DFT (PBEsol) gives Sr₂HgN₂ in I4/mmm, tetragonal a volume of the unit cell of 197.4 Å³, a number of atoms in the cell of 10 and a volume per atom of 19.74 Å³. HISS predicts that MgNbRh₂ in Fm3̄m, cubic has a cell volume V of 239.9 Å³, a number of formula units Z of 4 and a volume per atom of 14.99 Å³. r2SCAN meta-GGA predicts that FeIr₄Ge₃ in P4/mmm, tetragonal (remark: doubtful) has a unit cell volume of 113.7 Å³ and a number of formula units Z of 1. r2SCAN meta-GGA predicts that Na₃NiH₅ in Cmcm, orthorhombic has a unit cell volume (Z = 4) of 384.5 Å³. r2SCAN+U predicts that Cs2Ni3F8 in C2/m has a cell volume V (Z = 2) of 445.6 Å³. r2SCAN meta-GGA gives InGaPSb in Pmm2, orthorhombic a conventional cell volume (8 atoms) of 216.9 Å³. DFT (PBEsol) predicts that Ba₃Ca₂As₄ in C2/m, monoclinic has a cell volume V of 564.3 Å³, a number of formula units Z of 2 and a volume per atom of 31.35 Å³. r2SCAN+rVV10 gives Ho5AsTe5 in C2/m a volume of the unit cell (Z = 2) of 648.3 Å³ and a volume per atom of 29.47 Å³. r2SCAN meta-GGA gives NaLa₂OsO₆ in P2₁/c, monoclinic a cell volume V of 269.2 Å³, a number of atoms in the cell of 20 and a volume per atom of 13.46 Å³. DFT (PBE) gives L12 PdCu₃ a unit-cell volume (Z = 1) of 51.24 Å³. r2SCAN meta-GGA predicts that Ba₇CuIr₈F₄₈ in P1, triclinic has a unit cell volume (64 atoms) of 915.2 Å³. r2SCAN+D3(BJ)-ATM gives Y₅P in R3̄m, rhombohedral a conventional cell volume (hexagonal axes, Z = 3) of 553.4 Å³ and a volume per atom of 30.75 Å³. PET-OMAD-S (machine-learned potential) predicts that PbZn₂SSe₂ in P3̄m1, trigonal has a volume of the conventional unit cell (Z = 1) of 122.4 Å³. BEEF-vdW predicts that Pd₅AuBi₄ in Immm, orthorhombic has a unit-cell volume of 450.3 Å³, a number of atoms in the cell of 20 and a volume per atom of 22.52 Å³. r2SCAN meta-GGA predicts that SrGa₂Te₄ in I422, tetragonal has a volume of the conventional unit cell (Z = 2) of 469.3 Å³ and a volume per atom of 33.52 Å³. r2SCAN meta-GGA gives Sc3As in Cmcm a cell volume V of 345.1 Å³, a number of formula units Z of 4 and a volume per atom of 21.57 Å³. r2SCAN meta-GGA predicts that Y₂ScHf₃Ir₆ in Immm, orthorhombic has a unit cell volume of 432.5 Å³, a number of atoms in the cell of 24 and a volume per atom of 18.02 Å³. MACE-MPA-0+D3(BJ) (machine-learned potential) gives RbScHf₂O₆ in Amm2, orthorhombic a cell volume V (20 atoms) of 279.6 Å³. r2SCAN meta-GGA predicts that Mg₄AsBr₅ in P6̄2m, hexagonal has a volume of the unit cell of 288.1 Å³ and a number of atoms in the cell of 10. r2SCAN+rVV10 predicts that Pb₂SnS₃ in Amm2, orthorhombic has a unit cell volume (Z = 4) of 604.2 Å³ and a volume per atom of 25.17 Å³. MACE-MPA-0+D3(BJ) (machine-learned potential) predicts that Ge3H10Cl2N2O4 in P-1 has a unit cell volume (Z = 2) of 518.3 Å³. r2SCAN meta-GGA gives PbZn₄Te₅ in R3̄m, rhombohedral a cell volume V (hexagonal axes) of 763.6 Å³, a number of formula units Z of 3 and a volume per atom of 25.45 Å³. r2SCAN meta-GGA predicts that chalcopyrite CuAlSe₂ has a unit cell volume of 345.9 Å³, a number of atoms in the cell of 16 and a volume per atom of 21.62 Å³. r2SCAN+U gives TbBiV₂W₂O₁₂ in Pc, monoclinic a unit-cell volume (Z = 2) of 430.6 Å³ and a volume per atom of 11.96 Å³. mBEEF predicts that Sc₄AsSb₃ in Cmmm, orthorhombic has a volume of the unit cell of 384.7 Å³ and a number of formula units Z of 2. r2SCAN meta-GGA gives Y₂ScPt₉ in P4/mmm, tetragonal a cell volume V (Z = 1) of 200.5 Å³. MACE-MPA-0 (machine-learned potential) predicts that Ti₆IrNi in Pm3̄, cubic has a cell volume of 121.6 Å³, a number of formula units Z of 1 and a volume per atom of 15.20 Å³. PET-OMAD-S (machine-learned potential) predicts that Cu2H in C2/m has a volume of the conventional unit cell of 50.30 Å³, a number of formula units Z of 2 and a volume per atom of 8.383 Å³. SevenNet-l3i5 (machine-learned potential) gives TaAs in F4̄3m, cubic a volume of the unit cell of 196.6 Å³ and a number of formula units Z of 4. r2SCAN+rVV10 predicts that LiSn3Se4 in I4/mmm has a conventional cell volume of 392.3 Å³ and a number of formula units Z of 2. r2SCAN meta-GGA predicts that RbTa(PO₄)₂ in P3̄, trigonal has a unit cell volume (Z = 1) of 189.0 Å³. HSE06 hybrid DFT predicts that Ni2ZnSi2 in C2/m has a cell volume of 136.0 Å³ and a number of atoms in the cell of 10.